Hf6CrSn2 (P-62m)
functional: r2SCAN
unit-cell volume (9 atoms): 187.5 Å³

La2Ir2AlGa2 (Cm)
functional: MACE-MPA-0 (machine-learned potential)
unit-cell volume (14 atoms): 291.8 Å³

GeSi2O6 (C2, no. 5)
functional: rigid-ion Morse (force field)
unit cell volume (Z = 2): 247.3 Å³

Nb2Au (C2/m)
functional: r2SCAN
cell volume V: 214.0 Å³
number of formula units Z: 4

Zn3Al (P-6m2)
functional: MACE-MPA-0 (machine-learned potential)
cell volume V (Z = 1): 62.73 Å³
volume per atom: 15.68 Å³

SnPt3S2Se6 (P2/m, no. 10)
functional: PBE+D3(BJ)
unit cell volume: 249.3 Å³
number of atoms in the cell: 12

HfTaSi (Pnma, no. 62)
functional: r2SCAN
unit cell volume: 210.1 Å³
number of atoms in the cell: 12

InSnGeTe3 (P3m1, no. 156)
functional: r2SCAN
unit cell volume: 177.2 Å³
number of formula units Z: 1
volume per atom: 29.53 Å³

TiNb2CN2 (I4/mmm, no. 139)
functional: r²SCAN+D3(BJ)+SOC
cell volume V (Z = 2): 126.0 Å³

MgSc3Ag2 (P4/mmm, no. 123)
functional: TPSS
volume of the conventional unit cell: 125.2 Å³
number of atoms in the cell: 6

Cs5PtCl3 (P-62m, no. 189)
functional: HSEsol
unit-cell volume: 375.3 Å³
number of formula units Z: 1

HfTiO4 (C2/m)
functional: PET-OMAD-S (machine-learned potential)
conventional cell volume (24 atoms): 300.9 Å³

Lu24Cu23ScO72 (P-1, no. 2)
functional: r²SCAN+U
volume of the unit cell: 1307 Å³
number of formula units Z: 1
volume per atom: 10.89 Å³

Ti3Cr3CN5 (P3m1, no. 156)
functional: r2SCAN
volume of the unit cell: 112.9 Å³
number of atoms in the cell: 12

Ta5W3N8 (C2/m, no. 12)
functional: r²SCAN+SOC
conventional cell volume: 334.7 Å³
number of atoms in the cell: 32

K2PtCl6-type Rb2ZrCl6
functional: r²SCAN+rVV10
cell volume V (Z = 4): 1016 Å³

Ba2Sr48Zn21 (P2/m, no. 10)
functional: r2SCAN
unit cell volume: 2956 Å³
number of atoms in the cell: 71

Li6MgBr6Cl2 (Cm, no. 8)
functional: r2SCAN
unit cell volume: 777.0 Å³
number of atoms in the cell: 30

SrCu4P3 (P4/mmm, no. 123)
functional: PBEsol
unit cell volume (Z = 1): 120.2 Å³

CaLaNi (Cmcm, no. 63)
functional: r2SCAN
volume of the unit cell (Z = 4): 353.9 Å³

CoPdZrO6 (Pc, no. 7)
functional: r²SCAN+U
conventional cell volume (72 atoms): 728.6 Å³

Ti4Ta4SiGe3 (Amm2, no. 38)
functional: r2SCAN
cell volume: 405.7 Å³
number of formula units Z: 2

Pb5SSe2Te2 (Imm2, no. 44)
functional: PBEsol
unit cell volume: 597.6 Å³
number of formula units Z: 2
volume per atom: 29.88 Å³

Ge5S4Se6 (P3m1)
functional: r²SCAN+D3(BJ)
unit-cell volume (15 atoms): 323.2 Å³

Sc4Pt4Sb3Te (P-43m, no. 215)
functional: r2SCAN
volume of the conventional unit cell: 259.7 Å³
number of formula units Z: 1

YPtZnGe2 (I-4m2, no. 119)
functional: r2SCAN
conventional cell volume (Z = 2): 179.7 Å³

Fe2Rh2H (Cmce, no. 64)
functional: r2SCAN
unit-cell volume (Z = 4): 224.8 Å³

Hf3Si3N8 (Imm2, no. 44)
functional: PET-MAD-S 1.6 (machine-learned potential)
cell volume: 311.4 Å³
number of atoms in the cell: 28

YMn6Ge6 (P6/mmm)
functional: PBEsol
unit cell volume (Z = 1): 181.0 Å³

2H-MoSe2 (P63/mmc)
functional: r²SCAN+D4
volume of the conventional unit cell (Z = 2): 126.3 Å³
volume per atom: 21.05 Å³

PdCuAg6 (Fmmm, no. 69)
functional: EAM (force field)
unit cell volume (32 atoms): 519.0 Å³

HgInCl (F-43m, no. 216)
functional: PBEsol
unit cell volume: 363.1 Å³
number of formula units Z: 4